With PBEsol, we obtain for tin dioxide [P42/nmc, #137] a unit cell volume (6 atoms) of 68.44 Å³ and a volume per atom of 11.41 Å³.
Calculations on TlCoO2(OH)2 [Cm] with r2SCAN+rVV10 yield a unit cell volume (16 atoms) of 156.6 Å³.
Calculations on PbBiO(AsO4) [C2/m] with r2SCAN yield a unit cell volume of 481.9 Å³ and a number of formula units Z of 4.
With MS2, we obtain for Pd3Ge [Fm-3m, #225] a unit cell volume of 232.0 Å³, a number of formula units Z of 4 and a volume per atom of 14.50 Å³.
With r2SCAN+rVV10, we obtain for LiSb2 [Fm-3m, #225] a unit cell volume of 286.4 Å³ and a number of atoms in the cell of 12.
With PBEsol, we obtain for Fe3RuTi4 [P4/mmm, #123] a unit cell volume of 102.6 Å³, a number of atoms in the cell of 8 and a volume per atom of 12.83 Å³.
With r2SCAN+rVV10, we obtain for SnMgSrTe4 [I222, #23] a unit cell volume (Z = 2) of 491.1 Å³ and a volume per atom of 35.08 Å³.
Calculations on ZnWO4 [P2/c] with r2SCAN yield a unit cell volume (Z = 2) of 131.6 Å³ and a volume per atom of 10.97 Å³.
With r2SCAN, we obtain for Cr6V5Ta [Cmmm, #65] a unit cell volume (24 atoms) of 317.8 Å³.
With PBEsol, we obtain for Au2BiCl [R3m] a unit cell volume (hexagonal axes) of 314.7 Å³ and a number of atoms in the cell of 12.
Calculations on BiAgRbCsCl6 [F-43m, #216] with r2SCAN yield a unit cell volume of 1249 Å³, a number of atoms in the cell of 40 and a volume per atom of 31.22 Å³.
Calculations on MgCa3B8O16 [P21, #4] with r2SCAN yield a unit cell volume of 558.9 Å³, a number of formula units Z of 2 and a volume per atom of 9.980 Å³.
Calculations on BiY3S6 [P21/m, #11] with r2SCAN+D4 yield a unit cell volume (Z = 2) of 538.2 Å³.
With r2SCAN+rVV10, we obtain for Ba4Se3Br [I4/mmm, #139] a unit cell volume (16 atoms) of 569.4 Å³.
Calculations on NbTi3C2N2 [Pmm2, #25] with PBEsol yield a unit cell volume of 82.23 Å³, a number of atoms in the cell of 8 and a volume per atom of 10.28 Å³.
Calculations on diamond-cubic germanium [Fd-3m, #227] with PBE yield a unit cell volume (8 atoms) of 197.2 Å³.
With PBEsol, we obtain for Ga2InNi3Ti3 [Amm2, #38] a unit cell volume (18 atoms) of 254.5 Å³.
With PET-MAD-S 1.6 (machine-learned potential), we obtain for Nb11Hf [Cmmm, #65] a unit cell volume (24 atoms) of 444.7 Å³.
With LDA, we obtain for ordered Sn0.375Si0.125Ge0.5 [P-43m, #215] a unit cell volume of 210.2 Å³, a number of atoms in the cell of 8 and a volume per atom of 26.27 Å³.
Calculations on orthorhombic SrSnO3 [Pnma] with r2SCAN yield a unit cell volume of 265.0 Å³ and a number of atoms in the cell of 20.
Calculations on alpha-cobalt [P63/mmc, #194] with revTPSS yield a unit cell volume of 20.80 Å³ and a number of atoms in the cell of 2.
With PET-OMat-S (machine-learned potential), we obtain for Pb2Se3 [C2/c, #15] (remark: doubtful: it relaxed to a cell whose proportions differ from the given one's by over 8%) a unit cell volume (20 atoms) of 588.4 Å³.
With PBEsol, we obtain for AlCuPdRh [F-43m, #216] a unit cell volume (16 atoms) of 209.1 Å³.
With PBEsol, we obtain for Zr4Sr4O11 [Amm2, #38] a unit cell volume (38 atoms) of 550.9 Å³.
With r2SCAN, we obtain for Ag2InAlO4 [C2/c] a unit cell volume (32 atoms) of 407.7 Å³ and a volume per atom of 12.74 Å³.
With HSE06, we obtain for PZT 75/25 [P1, #1] a unit cell volume of 282.0 Å³, a number of atoms in the cell of 20 and a volume per atom of 14.10 Å³.
Calculations on AgHf [P4/nmm, #129] with rSCAN yield a unit cell volume of 76.77 Å³, a number of formula units Z of 2 and a volume per atom of 19.19 Å³.
With PBEsol, we obtain for cobalt ditelluride [Pnnm, #58] a unit cell volume of 125.7 Å³, a number of atoms in the cell of 6 and a volume per atom of 20.96 Å³.
Calculations on ordered In0.4Sc0.6N [C2/m, #12] with PBEsol yield a unit cell volume of 234.5 Å³ and a number of atoms in the cell of 20.
Calculations on Hf4Ta4GeSi8As3SeS3 [P4mm] with r2SCAN yield a unit cell volume (Z = 1) of 398.9 Å³.
With PBEsol, we obtain for PtMnSi2 [P21/m, #11] a unit cell volume of 105.6 Å³ and a number of atoms in the cell of 8.
Calculations on Pb4KS5 [C2/m, #12] with r2SCAN+rVV10 yield a unit cell volume (20 atoms) of 522.4 Å³.